Simulation summary

[PBEsol] tetragonal GaAgSrN (P4/nmm): lowest Γ-point phonon frequency excluding acoustic modes (imaginary reported as negative) = 64.55 cm^-1, 300 K lattice-scattering resistivity in the basal plane = 18.32 μΩ cm, phonon-induced electrical resistivity in the c direction at 300 K = 156.5 μΩ cm, EPC constant λ = 0.405, mean free path of electrons at 300 K = 11.03 nm